Computed values

formula & space group & method & result \\
\hline
Ca2AgGa3 & Fmmm & r2SCAN meta-GGA & distance to the convex hull 29 meV per atom; crystal binding energy relative to isolated atoms 3.10 eV per atom; electronic DOS g(EF) 0.41 per eV per atom; bare electronic specific heat coefficient γ 5.88 mJ/(mol K²); calculated density 5.03 g cm⁻³ \\
AuZn6Ga2 & Immm & r2SCAN meta-GGA & distance to the convex hull 56 meV per atom; crystal binding energy relative to isolated atoms 2.02 eV per atom; electronic DOS g(EF) 0.29 per eV per atom; bare electronic specific heat coefficient γ 6.21 mJ/(mol K²); calculated density 7.68 g cm⁻³; ΔEf with SOC -0.030 eV per atom \\
Ba2CaCu3O6 & P4/mmm & r2SCAN+U & distance to the convex hull 48 meV per atom; electronic DOS g(EF) 0.39 per eV per atom; bare electronic specific heat coefficient γ 11.0 mJ/(mol K²); calculated density 5.60 g cm⁻³ \\
Pd3PtAu4 & I4/mmm & r2SCAN meta-GGA & distance to the convex hull 43 meV per atom; crystal binding energy relative to isolated atoms 4.01 eV per atom; electronic DOS g(EF) 0.52 per eV per atom; bare electronic specific heat coefficient γ 9.84 mJ/(mol K²); calculated density 16.69 g cm⁻³; ΔEf with SOC -0.064 eV per atom \\
CoNi5 & Amm2 & r2SCAN meta-GGA & distance to the convex hull 36 meV per atom; crystal binding energy relative to isolated atoms 4.64 eV per atom; electronic DOS g(EF) 1.29 per eV per atom; bare electronic specific heat coefficient γ 18.18 mJ/(mol K²); calculated density 9.25 g cm⁻³ \\
Y3Au2Zn9 & Immm & r2SCAN meta-GGA & distance to the convex hull 28 meV per atom; crystal binding energy relative to isolated atoms 2.79 eV per atom; electronic DOS g(EF) 0.38 per eV per atom; bare electronic specific heat coefficient γ 12.7 mJ/(mol K²); calculated density 8.33 g cm⁻³; ΔEf with SOC -0.476 eV per atom \\
Ni7AsP2 & I4/mmm & r2SCAN meta-GGA & distance to the convex hull 34 meV per atom; crystal binding energy relative to isolated atoms 4.60 eV per atom; electronic DOS g(EF) 0.72 per eV per atom; bare electronic specific heat coefficient γ 17.0 mJ/(mol K²); calculated density 7.92 g cm⁻³ \\
ScTiAg & P4/nmm & r2SCAN meta-GGA & distance to the convex hull 60 meV per atom; crystal binding energy relative to isolated atoms 3.98 eV per atom; electronic DOS g(EF) 0.77 per eV per atom; bare electronic specific heat coefficient γ 5.43 mJ/(mol K²); calculated density 5.74 g cm⁻³ \\
EuRu2Ge2 & I4/mmm & r2SCAN meta-GGA & distance to the convex hull 0.0 meV per atom; crystal binding energy relative to isolated atoms 5.11 eV per atom; electronic DOS g(EF) 0.73 per eV per atom; bare electronic specific heat coefficient γ 8.65 mJ/(mol K²); calculated density 8.96 g cm⁻³ \\
Y2Co2Ga & C2/c & r2SCAN meta-GGA & distance to the convex hull 91 meV per atom; crystal binding energy relative to isolated atoms 4.41 eV per atom; electronic DOS g(EF) 0.71 per eV per atom; bare electronic specific heat coefficient γ 8.35 mJ/(mol K²); calculated density 6.57 g cm⁻³ \\
YMnGa2 & Cmcm & r2SCAN meta-GGA & distance to the convex hull 34 meV per atom; crystal binding energy relative to isolated atoms 3.80 eV per atom; electronic DOS g(EF) 0.49 per eV per atom; bare electronic specific heat coefficient γ 4.64 mJ/(mol K²); calculated density 6.27 g cm⁻³ \\
La3Rh7Ge2 & R-3m & r2SCAN meta-GGA & distance to the convex hull 42 meV per atom; crystal binding energy relative to isolated atoms 5.58 eV per atom; electronic DOS g(EF) 0.84 per eV per atom; bare electronic specific heat coefficient γ 23.8 mJ/(mol K²); calculated density 9.74 g cm⁻³ \\
CaRhPtGe2 & I-4m2 & r2SCAN meta-GGA & distance to the convex hull 36 meV per atom; crystal binding energy relative to isolated atoms 5.01 eV per atom; electronic DOS g(EF) 0.51 per eV per atom; bare electronic specific heat coefficient γ 5.95 mJ/(mol K²); calculated density 8.86 g cm⁻³; ΔEf with SOC -0.811 eV per atom \\
La3BiN & Pm-3m & r2SCAN+rVV10 & distance to the convex hull 36 meV per atom; crystal binding energy relative to isolated atoms 5.19 eV per atom; electronic DOS g(EF) 0.79 per eV per atom; bare electronic specific heat coefficient γ 9.30 mJ/(mol K²); calculated density 8.04 g cm⁻³; ΔEf with SOC -1.164 eV per atom \\
Y3Pt4Zn2 & C2/m & r2SCAN meta-GGA & distance to the convex hull 47 meV per atom; crystal binding energy relative to isolated atoms 5.30 eV per atom; electronic DOS g(EF) 0.53 per eV per atom; bare electronic specific heat coefficient γ 11.34 mJ/(mol K²); calculated density 10.92 g cm⁻³; ΔEf with SOC -1.039 eV per atom \\
Y2Rh3CuGa4 & P-4m2 & r2SCAN meta-GGA & distance to the convex hull 62 meV per atom; crystal binding energy relative to isolated atoms 4.72 eV per atom; electronic DOS g(EF) 0.60 per eV per atom; bare electronic specific heat coefficient γ 14.2 mJ/(mol K²); calculated density 7.89 g cm⁻³ \\